DFT results

At the r²SCAN level, Mg4Pt2GaGe in P-6m2 shows an energy above hull (E_hull) of 0.0 meV atom⁻¹, a cohesive energy of 3.79 eV/atom, a DOS at the Fermi level of 0.15 per eV per atom, a bare Sommerfeld coefficient of 2.80 mJ/(mol K²), a density ρ of 7.41 g/cc and a formation energy E_f calculated with spin–orbit coupling (SOC) of -0.665 eV/atom.

According to r²SCAN, BaIrAl in Pnma has an energy above hull (E_hull) of 200 meV atom⁻¹, a cohesive energy of 4.74 eV/atom, a DOS at the Fermi level of 0.48 per eV per atom, a bare Sommerfeld coefficient of 3.39 mJ/(mol K²), a density ρ of 7.61 g/cc and a formation energy E_f calculated with spin–orbit coupling (SOC) of -0.463 eV/atom.

According to r2SCAN+U+rVV10, trigonal Cs2LiNiCl6 in #164 has an energy above hull (E_hull) of 43 meV atom⁻¹, a DOS at the Fermi level of 0.37 per eV per atom, a bare Sommerfeld coefficient of 8.7 mJ/(mol K²) and a density ρ of 3.53 g/cc.

According to r²SCAN, tetragonal VFe2Pt9 in #123 has an energy above hull (E_hull) of 0.0 meV atom⁻¹, a cohesive energy of 5.81 eV/atom, a DOS at the Fermi level of 0.70 per eV per atom, a bare Sommerfeld coefficient of 19.8 mJ/(mol K²), a density ρ of 18.06 g/cc and a formation energy E_f calculated with spin–orbit coupling (SOC) of -0.365 eV/atom.